r2SCAN run on ScZrPTe (space group R3m) finished: enthalpy of formation = -1.43 eV atom⁻¹
HSE06 run on Ta₆W₄CuRh (space group I4/mmm) finished: enthalpy of formation = -0.14 eV atom⁻¹